First-principles data

r²SCAN predicts that Sc$_{4}$AlC$_{2}$S (space group P$\bar{6}$m2) (remark: metallic, and in good metals electrons carry most of the heat) has a Pugh's ductility index (B/G) of 1.45, a compressional wave velocity of 7.90 km s⁻¹, a sound velocity v$_{T}$ (shear mode) of 4.74 km s⁻¹, an average sound speed v$_{avg}$ of 5.24 km s⁻¹, a Debye characteristic temperature of 611 K and a glass limit of κ$_{lat}$ of 1.5 W/(m K).
r2SCAN with spin–orbit coupling predicts that Mn$_{4}$GaSe$_{8}$ (space group F$\bar{4}$3m) has a spin magnetization of 0.61 T.
r²SCAN predicts that NZP-type KHf$_{2}$(PO$_{4}$)$_{3}$ has a volume per atom of 14.6 A^3/atom.
HSE gives Rh$_{6}$CrReAs$_{8}$ (space group Cm) (remark: doubtful: it includes the strain energy of another functional's geometry) a ΔE$_{f}$ of -0.55 eV per atom.
r²SCAN predicts that NdPt$_{2}$Ge$_{2}$ (space group I4/mmm) has a per-atom electron population of the occupied Nd(5d) states of 2.1, an occupied Nd 5d band center relative to the Fermi level of -2.72 eV, a per-atom electron population of the occupied Pt(5d) states of 9.0, an occupied Pt 5d band center relative to the Fermi level of -3.75 eV, a per-atom electron population of the occupied Ge(4s) states of 1.4 and an occupied Ge 4s band center relative to the Fermi level of -9.62 eV.
r2SCAN with HSE06 band edges gives a substitutional Ni impurity at the Cu site in monoclinic Cu$_{2}$SiS$_{3}$ (Wyckoff site 4a, (x, y, z) = (0, 0.25, 0.5), atomic chemical potentials minimizing the defect formation energy) an E$_{form}$ at the VBM (q = +1) of 0.29 eV, an E$_{form}$ at the VBM (q = 0) of 1.03 eV and an E$_{form}$ at the VBM (q = -1) of 2.70 eV.
r²SCAN predicts that CuPt-type InGaP$_{2}$ has a pressure coefficient dω/dp of the highest optical phonon of 6.4 cm-1/GPa, a mode Grüneisen parameter γ(ω$_{max}$) of 1.34, a smallest Gruneisen parameter of phonon modes at 50 cm-1 and above of -1.3 and an incompressibility of 75 GPa.
r²SCAN gives Au$_{3}$Ge$_{2}$Sb$_{2}$ (space group C2/m) a ΔE$_{f}$ of 0.05 eV per atom.
r²SCAN gives RhIrPt (space group P4/nmm) an orbital-resolved DOS at E$_{F}$ for Rh 4d (eV⁻¹ per Rh atom) of 1.51, an orbital-resolved DOS at E$_{F}$ for Ir 5d (eV⁻¹ per Ir atom) of 0.85 and an orbital-resolved DOS at E$_{F}$ for Pt 5d (eV⁻¹ per Pt atom) of 1.12.
r2SCAN+rVV10 predicts that C$_{28}$H$_{28}$N$_{2}$Ni$_{2}$O$_{14}$ (space group P$\bar{1}$) has a minimum H–O interatomic distance of 0.98 Å, a minimum H–C interatomic distance of 1.08 Å, a minimum C–O interatomic distance of 1.25 Å, a minimum N–C interatomic distance of 1.34 Å, a smallest carbon–carbon separation d$_{min}$ of 1.38 Å and a minimum Ni–O interatomic distance of 1.99 Å.
r²SCAN gives SrPt$_{5}$Au$_{7}$ (space group Imm2) a plasma frequency of 4.23 eV, a Fermi velocity v$_{F}$ (rms) of 5.38 ×10⁵ m/s, a ρ$_{0λ}$ product of 15.5 ×10⁻¹⁶ Ω m², a plasma frequency along the direction where it is lowest of 3.91 eV, a largest intraband plasma frequency of 4.56 eV and a resistivity–mean free path product along the best axis of 12.9 ×10⁻¹⁶ Ω m².
r²SCAN predicts that YCuMg$_{30}$O$_{32}$ (space group P4/mmm) has an avg. Bader charge (Y) of 2.12 e, an avg. Bader charge (Cu) of 0.63 e, an avg. Bader charge (Mg) of 1.74 e and an avg. Bader charge (O) of -1.72 e.
r2SCAN+rVV10 shifted to the HSE06 gap predicts that Pb$_{4}$SBr$_{6}$ (space group Cm) has a direct absorption onset at α = 1 μm⁻¹ of 3.11 eV, a calculated absorption threshold measured from the band-gap energy of 0.24 eV, a direct absorption onset at α = 10 μm⁻¹ of 3.69 eV, a direct-transition absorption coefficient α(589 nm) of 0.00 per μm and a maximum theoretical PV efficiency for a 0.5-micrometer-thick absorber (direct absorption only) of 3.3 %.
r²SCAN gives CsK$_{2}$ReO$_{4}$ (space group I$\bar{4}$) a conduction-band density-of-states effective mass of 14 m₀, a conduction-band effective DOS at room temperature of 1.2e+21 cm⁻³, an energy of the next conduction band above the lowest one of 0.05 eV, a hole effective mass of 9.6 m₀, a hole density-of-states effective mass of 12 m₀ and a 300 K effective density of valence-band states N$_{V}$ of 1e+21 cm⁻³.
r2SCAN with spin–orbit coupling gives ScFeIn$_{2}$ (space group Cmcm) a spin magnetization of 0.31 T.
r²SCAN gives CaLa$_{2}$Rh$_{9}$ (space group R$\bar{3}$m) a Fermi-level density of states of 1.01 per eV per atom.
GGA-PBEsol gives Sr2CdO3 (space group Immm) a ΔE$_{f}$ of -2.24 eV per atom.
r2SCAN+U+rVV10 predicts that Rb2MoCl6 (space group R-3m) has a magnetization M of 0.00 μB per atom.
HSE predicts that Rb2NaEuCl6 (space group Fm-3m) has a calculated direct band gap of 2.64 eV.
r²SCAN predicts that CaAl2Si2O8 (space group P-3c1) has an electron Fröhlich parameter α$_{e}$ of 2.32, a binding energy of the electron polaron of 171 meV, a polaronic electron mass of 0.75 m₀, a hole Fröhlich coupling constant of 5.78 and a mean energy of the longitudinal polar phonons of 71 meV.
r²SCAN predicts that Ni$_{2}$SnS$_{3}$ (space group P$\bar{3}$m1) has a magnetization M of 0.00 μB per atom.
r2SCAN+rVV10 and r2SCAN gives ZnAl$_{4}$S$_{7}$ (space group Pmn2$_{1}$) a longitudinal piezoelectric e constant maximised over direction of 0.24 C/m2, a max. longitudinal piezo coefficient d of 3.0 pC/N, a largest shear component of the piezoelectric strain tensor of 8.2 pC/N, an unsigned hydrostatic piezo coefficient d$_{h}$ of 1.5 pC/N, a maximum longitudinal piezoelectric voltage coefficient of 55.9 mV m/N and a max. thickness-mode k² of 1.0 %.
r²SCAN predicts that Mg$_{7}$Zn$_{2}$In$_{2}$ (space group C2/m) has an orbital-resolved DOS at E$_{F}$ for Zn 3d (eV⁻¹ per Zn atom) of 0.007, an orbital-resolved DOS at E$_{F}$ for In 5s (eV⁻¹ per In atom) of 0.11 and an orbital-resolved DOS at E$_{F}$ for In 5p (eV⁻¹ per In atom) of 0.50.
r²SCAN gives Pd$_{3}$Se (space group Immm) an unscreened plasma energy of the conduction electrons of 5.31 eV, a lowest of the three principal unscreened plasma energies of 4.47 eV, an energy of the lowest plasmon mode of 16.95 eV, a −ε′/ε″ (633 nm) of 0.00, a solar-weighted absorptance of an optically thick sample of 39 % and a visible light transmittance of a 10 nm film of 21 %.